Computed values

- NaScSeTe [I212121, orthorhombic]: PBEsol lowest optical phonon at the zone centre (negative if imaginary) 44.88 cm⁻¹, mean electronic relative permittivity 6.128, long-wavelength refractive index (mean over directions) 2.475
- NiO2 (nickel dioxide) [P63mc, hexagonal], T = 300 K: r2SCAN+U+rVV10 median speed (heat carriers along the worst direction) 1.4 km/s, median lifetime (heat carriers along the worst direction) 29 ps
- VPdPt2 [I4/mmm, tetragonal]: r2SCAN colour CIELAB (L*) 84, colour CIELAB (a*) 0.00, colour CIELAB (b*) -3, colour CIELAB (C*) 3
- SrPd4Si4 [I4/m]: r2SCAN quadrupole coupling size (Pd) 126 MHz, highest NQR line (Pd) 36.9 MHz, field gradient Vzz (Si) -1.76 ×10²¹ V/m², field gradient's asymmetry (Si) 0.52
- Mg2InNbO6 [R3]: r2SCAN-L hole mass (harmonic mean over directions) 1.942 m_e
- Al3BO6 [Pnma]: HSE06 magnetic moment 0.00 μB/atom
- rocksalt zirconium carbide, Cu in dilute solid solution: r2SCAN (remark: it replaces C; with a chemical potential of -1.29 eV for the replaced atom) heat of solution from its element 1.91 eV
- NaLaEuF6 [P3]: r2SCAN magnetic moment 0.78 μB/atom
- CeVOSe2 [C2/m, monoclinic]: r2SCAN states at the Fermi level 0.76 per eV per atom
- (011)-oriented Ag2MgInF7 surface [Imma, orthorhombic], outermost layer half a layer of F, subsurface F, from the bulk band edges: r2SCAN surface ionization energy 7.62 eV
- C14H10O4N2 [P-1, triclinic]: r2SCAN+rVV10 bulk over shear modulus 2.03, longitudinal sound speed 5.32 km/s, transverse sound speed 2.90 km/s, mean sound speed 3.23 km/s, Debye temperature 459 K, minimum lattice thermal conductivity 1.4 W/(m K)
- C12H14N4 [P-1, triclinic]: r2SCAN+rVV10 shear modulus 10.3 GPa, Young's modulus 26.4 GPa, Poisson ratio 0.28, density 1.51 g/cm³, hydrostatic bulk modulus 16.6 GPa, universal anisotropy index 6.4
- IrPS3Se [C2/m, monoclinic]: TASK hole mass (harmonic mean over directions) 1.079 m_e
- Ca(100)/CuPN2(101): r2SCAN+rVV10 shortest distance across 2.24 Å, interface dipole -1.85 eV
- Ti6Zn2C [Fm-3m, cubic]: MACE-MPA-0 (machine-learned potential) bulk modulus 115 GPa
- MoTa2W3 [P-3m1, trigonal]: PBEsol resistivity times mean free path, ρλ (in the basal plane) 8.425 10⁻¹⁶ Ω m², resistivity times mean free path, ρλ (along c) 8.437 10⁻¹⁶ Ω m², Poisson's ratio (Hill average) 0.309, longitudinal speed of sound in a polycrystal 5.051 km/s, transverse speed of sound in a polycrystal 2.653 km/s, elastic Debye temperature 349.5 K